Calculations on La₂ScAlO₆ (P4/mcc, no. 124) with SevenNet-0 (machine-learned potential) yield a conventional cell volume of 245.5 Å³, a number of formula units Z of 2 and a volume per atom of 12.28 Å³.

Calculations on Ca6TeS4 (Cmcm) with r2SCAN+rVV10 yield a unit-cell volume of 1115 Å³, a number of atoms in the cell of 44 and a volume per atom of 25.33 Å³.

With HSE06 hybrid DFT, we obtain for CeHf₇O₁₆ (P-1, no. 2) a volume of the conventional unit cell of 571.7 Å³, a number of formula units Z of 2 and a volume per atom of 11.91 Å³.

With DFT (PBEsol), we obtain for Ti₄RuAlN₂ (P-6m2, no. 187) a volume of the conventional unit cell (8 atoms) of 99.02 Å³.

With DFT (PBEsol), we obtain for PbGe₇ (Pmm2, no. 25) a cell volume V of 199.2 Å³ and a number of formula units Z of 1.

With r2SCAN meta-GGA, we obtain for InGa5AlSb7 (R3m) a unit-cell volume (hexagonal axes, 42 atoms) of 1252 Å³.

With DFT-LDA, we obtain for SiGe (P6₃/mmc, no. 194) a unit cell volume of 68.91 Å³, a number of atoms in the cell of 4 and a volume per atom of 17.23 Å³.

Calculations on CoNi₅Al₂ (I4/mmm, no. 139) with DFT (PBEsol) yield a volume of the conventional unit cell of 174.7 Å³ and a number of formula units Z of 2.

Calculations on K2CuTaSe4 (Fddd) with r2SCAN+rVV10 yield a unit cell volume of 1821 Å³ and a number of atoms in the cell of 64.

Calculations on LuAuGe (P6₃mc, no. 186) with DFT (PBE) yield a unit-cell volume (Z = 2) of 122.8 Å³.

Calculations on Ta₇C (C2/m, no. 12) with r2SCAN meta-GGA yield a unit cell volume (96 atoms) of 1585 Å³ and a volume per atom of 16.51 Å³.

Calculations on B2 RhGa with DFT-LDA yield a cell volume V (Z = 1) of 26.18 Å³ and a volume per atom of 13.09 Å³.

Calculations on Hf₂AlN MAX phase with r2SCAN meta-GGA yield a conventional cell volume (Z = 2) of 125.0 Å³.

With r2SCAN meta-GGA, we obtain for CuZrCl6 (C2) a unit cell volume (Z = 2) of 431.8 Å³.

With r2SCAN+rVV10, we obtain for Pb2(NO3)F3 (Cm) a unit-cell volume of 270.4 Å³, a number of formula units Z of 2 and a volume per atom of 15.02 Å³.

Calculations on SbNbO₄ (Pnna, no. 52) with DFT (PBEsol) yield a unit cell volume of 332.3 Å³ and a number of atoms in the cell of 24.